Computed values

PET-OMAD-S+D3(BJ) (machine-learned potential) run on YSc2AlN4 [Cccm] finished: unit cell volume = 356.4 Å³, number of atoms in the cell = 32, volume per atom = 11.14 Å³
r2SCANh run on KGe3As3 [Pnma] finished: volume of the unit cell = 753.5 Å³, number of formula units Z = 4
optB88-vdW run on MoC [P63/mmc] finished: unit cell volume = 41.58 Å³, number of formula units Z = 2
vdW-DF-cx run on ZrScInAl [I4/mmm] finished: unit cell volume = 325.4 Å³, number of atoms in the cell = 16
r2SCAN+rVV10 run on CaLa2SnO [P4/mmm] finished: volume of the conventional unit cell = 123.2 Å³, number of formula units Z = 1
hybrid DFT (HSE06) run on NaCaAs [F-43m] finished: cell volume V = 333.5 Å³, number of atoms in the cell = 12
DFT (PBE) run on CuCoAl [Pmmm] finished: volume of the conventional unit cell (Z = 1) = 42.97 Å³, volume per atom = 14.32 Å³
DFT (r2SCAN) run on HfZrVN3 [P3m1] (remark: doubtful) finished: volume of the unit cell = 64.77 Å³, number of formula units Z = 1, volume per atom = 10.80 Å³
AM05 run on ScCoAl5 [P4/mmm] finished: volume of the conventional unit cell (7 atoms) = 110.6 Å³
DFT (PBEsol) run on Ru2AlSi2 [P-3m1] finished: cell volume (5 atoms) = 71.17 Å³
DFT (r2SCAN) run on Ta5Zn3 [I4/mcm] finished: cell volume = 524.5 Å³, number of atoms in the cell = 32
MACE-MPA-0 (machine-learned potential) run on Ti5Fe3 [Cmmm] finished: unit cell volume = 220.9 Å³, number of atoms in the cell = 16, volume per atom = 13.81 Å³